Simulation summary

formula, symmetry, functional, remark, magnetic moment [μB per formula unit]
Tl₄RhNb₃O₁₄ (thallium rhodium niobium oxide), R3̄m, r2SCAN, -, 0.00
V₂MnTeO₇, P1̄, r2SCAN, -, 7.00
Eu-V-Sn compound EuV₆Sn₆, P6/mmm, PBE+U, another spin order may be lower, 6.94
chalcopyrite InAlAs2, I-42d, HSE06, -, 0.00
Fe-Os compound FeOs, Pm3̄m, r2SCAN, -, 0.00
Er₂RhB₆ (erbium rhodium boride), Pbam, r2SCAN, 4f moments left out, 0.00
Mn-Ru-Li compound MnRu₂Li, Fm3̄m, PBEsol+SOC, not the ground state, 0.55
CdCo3O4, P3m1, PW91, not the ground state, 8.99